{"formula": "SnRhAs", "sg": "P21/c", "xc": "r2SCAN", "states at Fermi level with spin-orbit coupling [per eV per atom]": 0.42}
{"formula": "Cd2GeSiP4", "sg": "I-4", "xc": "r²SCAN+SOC", "calculated band gap [eV]": 1.61}
{"formula": "PdRh2Sr2", "sg": "Immm", "xc": "PBEsol", "density of states within about 0.2 eV of the Fermi level [states/eV per atom]": 0.707}
{"formula": "ZrCo2Al5", "sg": "I4/mmm", "xc": "r2SCAN", "mean interband ε2 from 800 to 2500 nm": 28}
{"formula": "YPSe2S2", "sg": "P-1", "xc": "r²SCAN+rVV10", "elastic constant (C44) [GPa]": 10.0, "elastic constant (C55) [GPa]": 13.6, "elastic constant (C66) [GPa]": 10.1, "elastic constant (C14) [GPa]": 1.5, "elastic constant (C15) [GPa]": -7.9, "elastic constant (C16) [GPa]": -8.7}
{"formula": "Sc3NiPt2In3", "sg": "P-62m", "xc": "PBEsol + spin-orbit coupling", "superconducting temperature at other mu star (0.10) [K]": 1.3, "superconducting temperature at other mu star (0.16) [K]": 0.35}
{"formula": "sulvanite-type TaCu3S4", "xc": "GW (G₀W₀@r²SCAN)", "quasiparticle weight at valence top": 0.72, "quasiparticle weight at conduction bottom": 0.76}
{"formula": "UAs2", "sg": "P4/nmm", "case": "(100) face, top layer UAs2, then UAs2", "xc": "r2SCAN", "tensile surface stress averaged over directions [N/m]": 0.7}
{"formula": "AlAg2Sr", "sg": "Pnma", "xc": "r2SCAN", "unscreened plasma energy of free electrons [eV]": 2.88, "least unscreened plasma energy over polarisations [eV]": 1.94, "lowest plasmon [eV]": 8.66, "plasmonic quality −ε1/ε2 at 633 nm": 0.39, "sunlight absorbed by an opaque piece [%]": 36, "daylight through a 10 nm film [%]": 23}
{"formula": "In7Sr11", "sg": "Fm-3m", "xc": "r2SCAN", "mean linear thermal expansion at 300 K [ppm/K]": 17.4, "mean linear thermal expansion from 300 to 1000 K [ppm/K]": 17.5, "fully quasi harmonic thermal expansion at 300 K [ppm/K]": 19.1, "electrons part of thermal expansion [ppm/K]": -0.1, "mean Gruneisen parameter at 300 K": 1.25, "thermal pressure at 300 K [MPa/K]": 1.3}
{"formula": "amorphous Al-O-N (42.9 at.% O and 14.3 at.% N, balance Al)", "case": "La substituting for Al (LaAl), mean over sites", "xc": "HSE06", "remark": "this method missed its lab check in oxides; a learned potential made the glass; only 1 of 6 sites gave a value", "vertical level above valence band (charge 0 to -1) [eV]": 5.43, "vertical level below conduction band (charge 0 to -1) [eV]": -0.77}
{"formula": "Cu2PS4", "sg": "I-42m", "xc": "HSE06", "density of states within about 0.2 eV of the Fermi level [states/eV per atom]": 0.738}
{"formula": "Bi8Pd3Co", "sg": "P2/m", "case": "(100) face, no spin", "xc": "r²SCAN+rVV10", "work function [eV]": 4.03}
{"formula": "Li3Pt2", "sg": "I4/mmm", "xc": "MACE-MPA-0 (machine-learned potential)", "remark": "doubtful: it relaxed to a cell whose proportions differ from the given one's by over 8%", "shear modulus (Hill average) [GPa]": 31.99, "Young's modulus (Hill average) [GPa]": 80.60, "elastic constant C11 [GPa]": 156.6, "elastic constant C12 [GPa]": 23.66, "elastic constant C13 [GPa]": 42.62, "elastic constant C33 [GPa]": 48.12}
{"formula": "ScSrAsO", "sg": "Pmc21", "xc": "r2SCAN", "energy above hull [meV/atom]": 126, "cohesive energy [eV/atom]": 5.21, "density [g/cm³]": 3.74}
{"formula": "GaIn2Co2", "sg": "Immm", "xc": "r2SCAN", "mean Bader basin volume (Co) [Å³]": 14.2, "mean Bader basin volume (In) [Å³]": 18.6, "mean Bader basin volume (Ga) [Å³]": 14.9}
{"formula": "Ni3IrGe2", "sg": "Pmc21", "case": "193Ir Mössbauer spectrum", "xc": "r2SCAN", "isomer shift against Ir metal (Ir) [mm/s]": -1.11}
{"formula": "Ni3Ru2", "sg": "Immm", "xc": "r2SCAN", "density of states within about 0.2 eV of the Fermi level [states/eV per atom]": 1.218}
{"formula": "AlRu2Si", "sg": "P4/mmm", "case": "(110) face, 6.2 Å film", "xc": "HSE06", "remark": "doubtful: it includes the strain energy of another functional's geometry", "surface energy [J/m²]": 2.38}
{"formula": "FrCo(SO4)2", "sg": "P-1", "xc": "r²SCAN+U", "distance to the next valence band of its spin [eV]": 0.00}
{"formula": "LaY2Cd", "sg": "P4/mmm", "case": "on the lattice of LaY2In", "xc": "HSE06", "density of states within about 0.2 eV of the Fermi level [states/eV per atom]": 0.962, "mean Fermi velocity [10⁵ m/s]": 3.413}
{"formula": "Al2Zn2Sc3", "sg": "C2/m", "xc": "r2SCAN", "field gradient Vzz (Zn) [×10²¹ V/m²]": -1.59, "field gradient's asymmetry (Zn)": 0.52, "quadrupole coupling size (Zn) [MHz]": 4.69, "highest NQR line (Zn) [MHz]": 1.34, "field gradient Vzz (Al) [×10²¹ V/m²]": -0.98, "field gradient's asymmetry (Al)": 0.50}
{"formula": "K2VO2(PO4)", "sg": "P21/c", "xc": "r2SCAN", "elastic constant (C11) [GPa]": 42.4, "elastic constant (C12) [GPa]": 17.6, "elastic constant (C13) [GPa]": 17.2, "elastic constant (C22) [GPa]": 42.8, "elastic constant (C23) [GPa]": 16.0, "elastic constant (C33) [GPa]": 30.7}
{"formula": "Sc6Ru5Au", "sg": "Immm", "xc": "r2SCAN", "remark": "metallic, and in good metals electrons carry most of the heat", "bulk over shear modulus": 2.36, "longitudinal sound speed [km/s]": 5.34, "transverse sound speed [km/s]": 2.78, "mean sound speed [km/s]": 3.11, "Debye temperature [K]": 362, "minimum lattice thermal conductivity [W/(m K)]": 0.93}